Calculated properties

## Cd(101̄0) on a Ca₃WO₆(001) substrate
r2SCAN+rVV10 results
closest atomic contact across the interface: 2.18 Å
interfacial dipole: 1.94 eV

## SiO₂(001) [P4₁2₁2] on a TeO₂(100) substrate
r2SCAN+rVV10 results
closest atomic contact across the interface: 1.63 Å

## P4/mmm CoPt(100) on Pm-3m LaAlO3(110)
r2SCAN+rVV10 results
closest atomic contact across the interface: 2.01 Å
interfacial dipole: 0.536 eV

## Ru₇B₃(112̄0) on a ScAlN₂(010) [wurtzite (10-10)] substrate
r2SCAN+rVV10 results
closest atomic contact across the interface: 1.45 Å
interfacial dipole: 2.18 eV

## SrPd₅(0001) on an InSe(0001) [P6̄m2] substrate
r2SCAN+rVV10 results
closest atomic contact across the interface: 2.40 Å
interfacial dipole: -0.502 eV

## V₂AlC(0001) on an InSe(0001) [P6₃/mmc] substrate
r2SCAN+rVV10 results
closest atomic contact across the interface: 2.39 Å
interfacial dipole: -0.20 eV

## NbSe₂(0001) on an In₂Ge₂O₇(110) substrate
r2SCAN+rVV10 results
closest atomic contact across the interface: 2.79 Å
interfacial dipole: -0.459 eV

## Co₂AlSi₂(011̄1) on a Cu₂CdSiTe₄(001) substrate
r2SCAN+rVV10 results
closest atomic contact across the interface: 2.25 Å
interfacial dipole: 0.56 eV

## Au(100) on a monoclinic Al₂O₃(100) substrate
r2SCAN+rVV10 results
closest atomic contact across the interface: 2.83 Å
interfacial dipole: 0.953 eV

## ZrB₁₂(100) on a NbAs(001) substrate
r2SCAN+rVV10 results
closest atomic contact across the interface: 2.11 Å

## P63/mmc Ti(10-11) on I41/amd ThSiO4(110)
r2SCAN+rVV10 results
closest atomic contact across the interface: 1.95 Å
interfacial dipole: 0.631 eV

## tetragonal YSi₂(001) on a LaSeF(101̄0) substrate
r2SCAN+rVV10 results
closest atomic contact across the interface: 2.23 Å
interfacial dipole: 0.85 eV

## BaZrO₃(100) on a Ba₂BiSbO₆(011̄2) substrate, lattice match 3
r2SCAN+rVV10 results
closest atomic contact across the interface: 2.00 Å

## Au(111) on a NaO(101̄0) substrate
r2SCAN+rVV10 results
closest atomic contact across the interface: 2.38 Å
interfacial dipole: 2.24 eV

## SrTl(110) on a MoO₃(100) substrate
r2SCAN+rVV10 results
closest atomic contact across the interface: 2.33 Å
interfacial dipole: -3.50 eV

## LiPb(112̄0) on a Cu₂CdGeTe₄(110) substrate
r2SCAN+rVV10 results
closest atomic contact across the interface: 2.55 Å
interfacial dipole: -0.90 eV

## TaP(103) on a ScAlN₂(010) [wurtzite (10-10)] substrate, lattice match 3
r2SCAN+rVV10 results
closest atomic contact across the interface: 1.76 Å
interfacial dipole: 2.68 eV

## Bi(0001) on a Bi₂OS₂(001) substrate
r2SCAN+rVV10 results
closest atomic contact across the interface: 3.57 Å

## bcc W(111) on a Sr₃As₄(010) substrate
r2SCAN+rVV10 results
closest atomic contact across the interface: 2.53 Å
interfacial dipole: 1.09 eV

## CuAl₂(211) on an Y₂GeO₅(201̄) substrate
r2SCAN+rVV10 results
closest atomic contact across the interface: 1.80 Å
interfacial dipole: 1.08 eV

## BP(100) on a BiF₃(010) substrate
r2SCAN+rVV10 results
closest atomic contact across the interface: 1.38 Å
interfacial dipole: 0.48 eV

## MoSi₂(101) on a LaSeF(101̄0) substrate
r2SCAN+rVV10 results
closest atomic contact across the interface: 1.81 Å
interfacial dipole: 1.63 eV

## AlB2-type YSi₂(101̄0) on an Y₃Al₅O₁₂(100) substrate
r2SCAN+rVV10 results
closest atomic contact across the interface: 1.70 Å
interfacial dipole: 1.66 eV

## NdMg₂(110) on a BP(110) substrate
r2SCAN+rVV10 results
closest atomic contact across the interface: 2.32 Å
interfacial dipole: -1.89 eV